Simulation summary

At the SOGGA level, Nb5WCo4 in P4/mmm shows a cell volume of 142.1 Å³ and a number of formula units Z of 1.

At the r²SCAN+rVV10 level, orthorhombic CuSc<sub>2</sub>O<sub>6</sub>Te in Pbca, no. 61 shows a conventional cell volume (80 atoms) of 984.0 Å³.

At the DFT-r2SCAN level, monoclinic Mg<sub>3</sub>LiKO<sub>4</sub> in Cm, no. 8 shows a cell volume V (Z = 2) of 221.3 Å³.

At the DFT-PBE level, cubic NiFeMn<sub>6</sub> in Pm-3, no. 200 (remark: doubtful) shows a cell volume V (Z = 1) of 85.62 Å³.

At the r²SCAN+rVV10 level, Li2ThTe3 in C2/m shows a cell volume (24 atoms) of 703.2 Å³.

At the DFT-PBEsol level, rhombohedral Co<sub>3</sub>RuWTi in R3m, no. 160 shows a volume of the unit cell (hexagonal axes) of 223.4 Å³ and a number of formula units Z of 3.

At the DFT-r2SCAN level, tetragonal MgYLa<sub>2</sub> in P4/mmm, no. 123 shows a unit cell volume (Z = 1) of 136.4 Å³.

At the DFT-r2SCAN level, hexagonal PbGe in P6<sub>3</sub>mc, no. 186 shows a unit cell volume (8 atoms) of 255.1 Å³.